Calculated properties

1. SnVS4 [P2/m]: HSE06+D3(BJ) (remark: doubtful: the cell isn't fully relaxed; another spin order may be lower) net magnetic moment 1.04 μB per formula unit